ordered Sn<sub>0.5</sub>Si<sub>0.5</sub>O<sub>2</sub> (P2<sub>1</sub>, #4); PBE+D3(BJ) (remark: doubtful); hole mass (harmonic mean over directions) 4.635 m_e
CaZn<sub>2</sub>P<sub>2</sub> (P-3m1, #164); DFT-LDA; hole mass (harmonic mean over directions) 0.211 m_e
CaGaGeH (P3m1, #156), under biaxial strain of -1% in the (0001) plane; DFT (PBE); hole mass (harmonic mean over directions) 0.114 m_e; energy relative to the unstrained cell 1.926 meV/atom; mean in-plane stress, positive in tension -1.679 GPa
K<sub>2</sub>Sb<sub>2</sub>Al<sub>2</sub>O<sub>7</sub> (P-3m1, #164); rev-vdW-DF2 (remark: doubtful); hole mass (harmonic mean over directions) 1.859 m_e
rock-salt CaO (Fm-3m), -0.8% uniaxial strain along [111]; GLLB-SC; hole mass (harmonic mean over directions) 1.243 m_e
ferroelectric LiNbO3 (R3c), at 16 GPa; DFT (PBEsol) (remark: doubtful); hole mass (harmonic mean over directions) 1.555 m_e
Pb3SSe2 (P-3m1); DFT (PBE) (remark: doubtful: the gap is so narrow that the bands may be inverted); hole mass (harmonic mean over directions) 0.102 m_e
2H-copper gallium oxide (P6<sub>3</sub>/mmc, #194); DFT-LDA (remark: doubtful); hole mass (harmonic mean over directions) 3.331 m_e
3C-silicon carbide (F-43m, #216), ε_[110] = +1%, uniaxial; DFT (PBEsol); hole mass (harmonic mean over directions) 0.492 m_e; shear modulus (Hill average) 185.8 GPa; Young's modulus (Hill average) 433.2 GPa; energy relative to the unstrained cell 1.378 meV/atom; uniaxial stress, positive in tension 4.454 GPa; vs measured: unstrained SiC (3C, F-43m): hole mass = 0.45 m_e, Young's modulus = 440 GPa; unstrained SiC (β, F-43m): shear modulus = 191 GPa
rutile tin dioxide, under biaxial strain of +2.25% in the (001) plane; mBJ; hole mass (harmonic mean over directions) 1.679 m_e
zinc blende ZnO, P = 10 GPa; GLLB-SC; hole mass (harmonic mean over directions) 0.636 m_e; vs measured: ZnO (wurtzite, P63mc) at ambient pressure: hole mass = 0.59 m_e
Li<sub>2</sub>PdO<sub>2</sub> (Immm, #71); DFT (PBEsol) (remark: doubtful); hole mass (harmonic mean over directions) 2.235 m_e
Na2Te (Fm-3m), -1.6% biaxial strain in the (001) plane; GLLB-SC; hole mass (harmonic mean over directions) 0.836 m_e
antifluorite K2Se (Fm-3m), on the lattice of K2S; GLLB-SC (remark: doubtful); hole mass (harmonic mean over directions) 3.246 m_e
HfSiC2 (P3m1), -2.4% uniaxial strain along [1-100]; DFT (r2SCAN); hole mass (harmonic mean over directions) 0.605 m_e
c-boron phosphide, under biaxial strain of -4.5% in the (111) plane; WC; hole mass (harmonic mean over directions) 0.285 m_e
B<sub>2</sub>NP (Pmc2<sub>1</sub>, #26); WC; hole mass (harmonic mean over directions) 0.276 m_e
Cd<sub>3</sub>HgZn<sub>2</sub>Te<sub>6</sub> (Cm, #8); DFT (r2SCAN); hole mass (harmonic mean over directions) 0.204 m_e
ScInO<sub>3</sub> (R3c, #161), biaxially strained by +1.5% in the (10-10) plane, cell otherwise fixed; TPSS; hole mass (harmonic mean over directions) 1.848 m_e
calcium carbide (I4/mmm, #139), P = 10 GPa; DFT (PBEsol) (remark: doubtful); hole mass (harmonic mean over directions) 2.076 m_e
HfAlCN (P3m1); DFT (PBEsol) (remark: doubtful: the gap is so narrow that the bands may be inverted); hole mass (harmonic mean over directions) 0.248 m_e
yavapaiite-type BaSnP<sub>2</sub>O<sub>8</sub>; DFT (PBE) (remark: doubtful); hole mass (harmonic mean over directions) 2.342 m_e
NaNCO (R3m); PW91; hole mass (harmonic mean over directions) 2.655 m_e
rock-salt CaS (Fm-3m), +1.2% uniaxial strain along [001]; PBE+D3(BJ); hole mass (harmonic mean over directions) 0.492 m_e; energy relative to the unstrained cell 1.321 meV/atom; uniaxial stress, positive in tension 1.544 GPa